{"compound": "CaMg4In2", "space_group": "P42/mnm", "method": "r²SCAN", "imaginary dielectric function ε2 (interband only) at 0.5 eV": 93, "imaginary dielectric function ε2 (interband only) at 0.75 eV": 73, "imaginary dielectric function ε2 (interband only) at 1 eV": 50, "imaginary dielectric function ε2 (interband only) at 1.25 eV": 48, "imaginary dielectric function ε2 (interband only) at 1.5 eV": 37, "imaginary dielectric function ε2 (interband only) at 2 eV": 22}
{"compound": "NbYBa₂O₆", "space_group": "I4/m", "method": "r²SCAN", "mean on-site force constant Φii of Ba [N/m]": 89, "mean on-site force constant Φii of Y [N/m]": 254, "mean on-site force constant Φii of Nb [N/m]": 425, "mean on-site force constant Φii of O [N/m]": 156}
{"compound": "black P", "space_group": "Cmce", "system": "interstitial H", "method": "r2SCAN+rVV10 with HSE06 band edges", "unpaired electron number in the q = +1 state": 0.00, "unpaired electron number in the q = 0 state": 1}
{"compound": "TaTiY₂Si₂", "space_group": "P-4m2", "method": "r²SCAN", "shear modulus [GPa]": 59.3, "Young's modulus of elasticity [GPa]": 149, "Poisson ratio (ν)": 0.26, "density ρ [g/cm^3]": 6.21, "modulus of hydrostatic compression [GPa]": 102, "universal anisotropy index A^U": 0.75}